- Y2Ru (I4/mcm): r2SCAN meta-GGA principal EFG component Vzz at the Y site -8.15 ×10²¹ V/m², EFG asymmetry parameter η at the Y site 0.99, principal EFG component Vzz at the Ru site -14.0 ×10²¹ V/m², EFG asymmetry parameter η at the Ru site 0.00, absolute value of eQV_zz/h at the ruthenium nucleus 156 MHz, Ru NQR frequency ν_NQR (highest line) 46.8 MHz
- manganese indium fluoride (MnInF3) (Ama2, No. 40): r2SCAN+U principal EFG component Vzz at the Mn site 4.06 ×10²¹ V/m², EFG asymmetry parameter η at the Mn site 0.81, absolute value of eQV_zz/h at the manganese nucleus 32.4 MHz, Mn NQR frequency ν_NQR (highest line) 8.85 MHz, principal EFG component Vzz at the In site -12.4 ×10²¹ V/m², EFG asymmetry parameter η at the In site 0.51
- cesium calcium plutonium chloride (Cs4Ca3PuCl12) (Im-3m, No. 229): r2SCAN+U principal EFG component Vzz at the Cs site 1.45 ×10²¹ V/m², EFG asymmetry parameter η at the Cs site 0.00, absolute value of eQV_zz/h at the cesium nucleus 0.120 MHz, Cs NQR frequency ν_NQR (highest line) 0.026 MHz, principal EFG component Vzz at the Ca site -0.91 ×10²¹ V/m², EFG asymmetry parameter η at the Ca site 0.02
- Sc3Pd12Cu (P4/mmm): r2SCAN meta-GGA principal EFG component Vzz at the Cu site -0.49 ×10²¹ V/m², EFG asymmetry parameter η at the Cu site 0.00, absolute value of eQV_zz/h at the copper nucleus 2.58 MHz, Cu NQR frequency ν_NQR (highest line) 1.29 MHz
- Y-In-Sn compound YInSn (Cmcm, No. 63): r2SCAN meta-GGA principal EFG component Vzz at the Sn site 19.4 ×10²¹ V/m², EFG asymmetry parameter η at the Sn site 0.80
- BaH2Te2O8 (P21/c): r2SCAN meta-GGA principal EFG component Vzz at the Ba site -9.27 ×10²¹ V/m², EFG asymmetry parameter η at the Ba site 0.32, absolute value of eQV_zz/h at the barium nucleus 52.9 MHz, Ba NQR frequency ν_NQR (highest line) 26.9 MHz
- C1 Ce1 Mo2 Si2 (P4/mmm, No. 123): r2SCAN meta-GGA principal EFG component Vzz at the Mo site 15.5 ×10²¹ V/m², EFG asymmetry parameter η at the Mo site 0.70, absolute value of eQV_zz/h at the molybdenum nucleus 8.26 MHz, Mo NQR frequency ν_NQR (highest line) 2.30 MHz, principal EFG component Vzz at the Si site 1.45 ×10²¹ V/m², EFG asymmetry parameter η at the Si site 0.00
- C7H20Cl3CoN4O5 (Pc, No. 7): r2SCAN+rVV10 principal EFG component Vzz at the Co site 7.98 ×10²¹ V/m², EFG asymmetry parameter η at the Co site 0.08, absolute value of eQV_zz/h at the cobalt nucleus 81.1 MHz, Co NQR frequency ν_NQR (highest line) 17.4 MHz
- calcium manganese scandium oxide (Ca2MnScO6) (P21/c, No. 14): r2SCAN+U principal EFG component Vzz at the Ca site -1.81 ×10²¹ V/m², EFG asymmetry parameter η at the Ca site 0.05, absolute value of eQV_zz/h at the calcium nucleus 1.78 MHz, Ca NQR frequency ν_NQR (highest line) 0.382 MHz, principal EFG component Vzz at the Mn site -0.90 ×10²¹ V/m², EFG asymmetry parameter η at the Mn site 0.40
- CdInSnCl5 (C2/c): r2SCAN+rVV10 principal EFG component Vzz at the Sn site -5.47 ×10²¹ V/m², EFG asymmetry parameter η at the Sn site 0.33
- sodium magnesium oxide (Na6MgO4) (P63mc, No. 186): r2SCAN meta-GGA principal EFG component Vzz at the Mg site -0.26 ×10²¹ V/m², EFG asymmetry parameter η at the Mg site 0.00, absolute value of eQV_zz/h at the magnesium nucleus 1.27 MHz, Mg NQR frequency ν_NQR (highest line) 0.381 MHz
- C12H36Cl2P4W (I-42m, No. 121): r2SCAN+rVV10 principal EFG component Vzz at the W site 47.4 ×10²¹ V/m², EFG asymmetry parameter η at the W site 0.00, principal EFG component Vzz at the P site -9.22 ×10²¹ V/m², EFG asymmetry parameter η at the P site 0.01, principal EFG component Vzz at the Cl site 10.9 ×10²¹ V/m², EFG asymmetry parameter η at the Cl site 0.14
- Se2 Te1 Tl2 (C2/c, No. 15): r2SCAN+rVV10 principal EFG component Vzz at the Tl site -10.2 ×10²¹ V/m², EFG asymmetry parameter η at the Tl site 0.61, principal EFG component Vzz at the Te site 89.6 ×10²¹ V/m², EFG asymmetry parameter η at the Te site 0.03, principal EFG component Vzz at the Se site 44.6 ×10²¹ V/m², EFG asymmetry parameter η at the Se site 0.63
- C10H18N4O2 (P21212): r2SCAN+rVV10 principal EFG component Vzz at the O site -14.4 ×10²¹ V/m², EFG asymmetry parameter η at the O site 0.25, absolute value of eQV_zz/h at the oxygen nucleus 8.92 MHz, O NQR frequency ν_NQR (highest line) 2.64 MHz
- Cl6 H8 N2 Pu1 (Fm-3m, No. 225): r2SCAN+rVV10 principal EFG component Vzz at the N site -0.055 ×10²¹ V/m², EFG asymmetry parameter η at the N site 0.00, absolute value of eQV_zz/h at the nitrogen nucleus 0.027 MHz, N NQR frequency ν_NQR (highest line) 0.020 MHz, principal EFG component Vzz at the H site 3.09 ×10²¹ V/m², EFG asymmetry parameter η at the H site 0.00
- Rb3Cd4F12 (Im-3m): r2SCAN meta-GGA principal EFG component Vzz at the F site 12.3 ×10²¹ V/m², EFG asymmetry parameter η at the F site 0.05